Within GGA-PBEsol, BaCu2Sb2Se6 (P-1, #2) is found to have a unit cell volume (Z = 1) of 334.5 Å³ and a volume per atom of 30.41 Å³.
K2AuCl3 (P-3m1) was studied in GGA-PBEsol, where its unit cell volume equals 156.6 Å³ and its number of formula units Z equals 1.
AgNO3 (R-3c) was studied in MACE-MPA-0 (machine-learned potential) (remark: doubtful: it relaxed to a cell whose proportions differ from the given one's by over 8%), where its unit cell volume (hexagonal axes, 30 atoms) equals 431.0 Å³.
praseodymium cobalt oxide (R-3c, #167) was studied in r²SCAN, where its unit cell volume (hexagonal axes) equals 325.2 Å³ and its number of formula units Z equals 6.
Within SevenNet-0 (machine-learned potential), Ba2MnS3 (P-6, #174) (remark: doubtful: it relaxed to a cell whose proportions differ from the given one's by over 8%) is found to have a unit cell volume of 226.1 Å³ and a number of formula units Z of 1.
Ir3Ru (I4/mmm, #139) was studied in vdW-DF3-opt2, where its unit cell volume equals 112.8 Å³, its number of atoms in the cell equals 8 and its volume per atom equals 14.11 Å³.
BiMg2N (R-3m, #166) was studied in optB86b-vdW, where its unit cell volume (hexagonal axes) equals 211.3 Å³, its number of formula units Z equals 3 and its volume per atom equals 17.61 Å³.
BiIrMo3O12 (P21/c, #14) was studied in r²SCAN, where its unit cell volume (68 atoms) equals 1265 Å³.
Within PET-MAD-S 1.6 (machine-learned potential), Cu5In (C2/m) is found to have a unit cell volume of 156.7 Å³, a number of formula units Z of 2 and a volume per atom of 13.06 Å³.
Within GGA-PBEsol, Cl6Hf2Li (P-31m, #162) is found to have a unit cell volume (Z = 1) of 189.1 Å³.
Within r²SCAN, dicopper tin trisulfide (Imm2, #44) is found to have a unit cell volume (Z = 2) of 239.8 Å³.
Within GGA-PBE, PbS2Sn (R-3m, #166) is found to have a unit cell volume (hexagonal axes) of 312.6 Å³ and a number of atoms in the cell of 12.
Mg2SSe (Cm, #8) was studied in GGA-PBE, where its unit cell volume equals 610.8 Å³ and its number of formula units Z equals 6.
Ag2Bi2Sr (P4/nmm, #129) was studied in r²SCAN, where its unit cell volume (Z = 2) equals 284.1 Å³.
GeO8Si3 (Fmm2, #42) was studied in MACE-MPA-0 (machine-learned potential), where its unit cell volume equals 900.1 Å³ and its number of formula units Z equals 4.
Within PET-OMat-S (machine-learned potential), LiNaO6Ta2 (R32, #155) is found to have a unit cell volume (hexagonal axes) of 348.1 Å³ and a number of atoms in the cell of 30.
Ga18Nd4Ni (I4/mmm, #139) was studied in GGA-PBE, where its unit cell volume (Z = 2) equals 911.3 Å³ and its volume per atom equals 19.81 Å³.
Within GGA-PBE, elemental silicon (Ia-3, #206) is found to have a unit cell volume (16 atoms) of 296.3 Å³.
Within LDA, B1 zinc(II) oxide is found to have a unit cell volume of 74.01 Å³ and a number of formula units Z of 4.
Within MACE-MPA-0 (machine-learned potential), body-centered tetragonal elemental gallium is found to have a unit cell volume of 37.59 Å³ and a number of atoms in the cell of 2.
Within GGA-PBEsol, MnFe3 (P4/mmm) is found to have a unit cell volume (4 atoms) of 43.03 Å³.
Within LDA, SSeSn4Te4 (P2/m, #10) is found to have a unit cell volume of 277.7 Å³ and a number of formula units Z of 1.
FeINiSb (P3m1, #156) was studied in GGA-PBEsol, where its unit cell volume equals 71.05 Å³, its number of atoms in the cell equals 4 and its volume per atom equals 17.76 Å³.
Within SevenNet-0 (machine-learned potential), CdMg3O4 (P2/m, #10) is found to have a unit cell volume (16 atoms) of 172.2 Å³.